Calculated properties

Calculations on W2ZrN3 (P3m1) with DFT-PBE yield a unit-cell volume (12 atoms) of 156.0 Å³.

With DFT-r2SCAN, we obtain for BaCa2MgSi2O8 (P-3) a unit-cell volume (14 atoms) of 173.3 Å³ and a volume per atom of 12.38 Å³.

Calculations on Rb6ClBr5 (C2/m) with DFT-r2SCAN yield a unit-cell volume (Z = 2) of 825.9 Å³.

Calculations on Bi4O7 (Cmcm) with DFT-r2SCAN yield a unit-cell volume of 660.0 Å³, a number of formula units Z of 4 and a volume per atom of 15.00 Å³.

With DFT-r2SCAN, we obtain for Ta2Ni2H3 (Cm) a unit-cell volume of 129.6 Å³, a number of atoms in the cell of 14 and a volume per atom of 9.260 Å³.

With vdW-DF-cx, we obtain for AlB4P4Sb (I-4) a unit-cell volume of 293.5 Å³, a number of atoms in the cell of 20 and a volume per atom of 14.67 Å³.

Calculations on C2Si (P3m1) with PET-OMat-S (machine-learned potential) yield a unit-cell volume of 54.00 Å³ and a number of atoms in the cell of 6.

With DFT-r2SCAN, we obtain for CaTeF6 (P1) a unit-cell volume (8 atoms) of 119.5 Å³ and a volume per atom of 14.94 Å³.

Calculations on ZrNbN2 (I41/amd) with PET-OMAD-S (machine-learned potential) yield a unit-cell volume of 177.9 Å³ and a number of atoms in the cell of 16.

With HSE06+D3, we obtain for ordered Sr0.5Ca0.5I0.75Br1.25 (Cm) a unit-cell volume (24 atoms) of 960.1 Å³ and a volume per atom of 40.00 Å³.

Calculations on cubic Na2S with DFT-PBEsol yield a unit-cell volume (12 atoms) of 274.2 Å³ and a volume per atom of 22.85 Å³.

With PBE0, we obtain for SbAsN2O2 (P1) a unit-cell volume of 106.2 Å³, a number of atoms in the cell of 6 and a volume per atom of 17.70 Å³.